Na2Cr2TiTe6 (C2/m) by r2SCAN+rVV10 -> Cr magnetic moment 3.14 μ_B, Ti magnetic moment 0.19 μ_B